Calculated properties

- LuSBr in Pmmn: r2SCAN magnetic moment per formula unit 0.00 μB
- monoclinic V3Au2AgO12 in C2/c, monoclinic: r2SCAN+U magnetic moment per formula unit 0.00 μB
- monoclinic In4Co2Zr4Mg in P2/m, monoclinic: r2SCAN magnetic moment per formula unit 0.41 μB
- Be13Al in Fm-3c: r2SCAN+rVV10 magnetic moment per formula unit 0.00 μB
- triclinic Cr2Sr3Ge4O14 in P1, triclinic: PBE+U (remark: another spin order may be lower) magnetic moment per formula unit 6.00 μB
- MgNiFeSnSe4 in Pma2: r2SCAN+rVV10 (remark: the magnetic order is undecided) magnetic moment per formula unit 0.51 μB
- tetragonal Zn2RhCoHf8 in I4/mmm, tetragonal: PBEsol magnetic moment per formula unit 0.20 μB
- tetragonal CuN3 in I41/amd, tetragonal: HSE06+D3 magnetic moment per formula unit 0.00 μB
- monoclinic FeAsP3 in C2/c, monoclinic: r2SCAN+rVV10 magnetic moment per formula unit 0.00 μB
- triclinic Ga24PdB7N32 in P1, triclinic: r2SCAN (remark: the magnetic order is undecided) magnetic moment per formula unit 1.00 μB
- tetragonal FeO in I-4m2, tetragonal: r2SCAN+U magnetic moment per formula unit 0.00 μB
- rhombohedral Ni2Co in R-3m, rhombohedral: r2SCAN magnetic moment per formula unit 3.3 μB
- monoclinic CrCuP2Se6 in C2/c, monoclinic: r2SCAN+rVV10 (remark: the magnetic order is undecided) magnetic moment per formula unit 0.00 μB
- orthorhombic Au2V in Immm, orthorhombic: BEEF-vdW (remark: not the ground state; doubtful: it relaxed to a cell whose proportions differ from the given one's by over 8%) magnetic moment per formula unit 2.13 μB
- triclinic Mn8KO16 in P1, triclinic: r2SCAN+U (remark: the magnetic order is undecided) magnetic moment per formula unit 7.0 μB
- cubic InNi4Gd in F-43m, cubic: AM05+U magnetic moment per formula unit 6.97 μB
- tetragonal MgF2 in I4/mmm, tetragonal: HSE06 magnetic moment per formula unit 0.00 μB
- YZr in Pmmn: r2SCAN magnetic moment per formula unit 0.2 μB
- tetragonal Zr2Si2AsTe in P4mm, tetragonal: r2SCAN+rVV10 magnetic moment per formula unit 0.00 μB
- defect stannite In2HgTe4: r2SCAN+rVV10 magnetic moment per formula unit 0.00 μB
- Ru4FeIr4 in I4/mmm: r2SCAN+rVV10 magnetic moment per formula unit 1.9 μB
- Ce4Cu4O4TeS3 in I4mm: HSE06 (remark: another spin order may be lower) magnetic moment per formula unit 4.0 μB
- orthorhombic FeLaSb3 in Pbcm, orthorhombic: PBE (remark: other calculations of this phase find no net moment) magnetic moment per formula unit 1.38 μB
- tetragonal CrMn31N32 in I4/mmm, tetragonal: r2SCAN magnetic moment per formula unit 0.40 μB
- hexagonal SnKAs in P63mc, hexagonal: optB86b-vdW magnetic moment per formula unit 0.00 μB
- orthorhombic Os8Y3B6 in Fmmm, orthorhombic: r2SCAN magnetic moment per formula unit 0.00 μB
- tetragonal CuThAs2 in P4/nmm, tetragonal: r2SCAN magnetic moment per formula unit 0.00 μB
- WCrPt2 in Pmm2: r2SCAN magnetic moment per formula unit 0.00 μB
- monoclinic PdCoSr in P21/m, monoclinic: r2SCAN (remark: the magnetic order is undecided) magnetic moment per formula unit 1.9 μB
- orthorhombic TaCoPtAs3 in Pmc21, orthorhombic: PBE magnetic moment per formula unit 0.00 μB
- orthorhombic TlFr4IBr4 in Cmcm, orthorhombic: r2SCAN+rVV10 magnetic moment per formula unit 0.00 μB
- hexagonal Nb3SrO6 in P6322, hexagonal: r2SCAN magnetic moment per formula unit 0.00 μB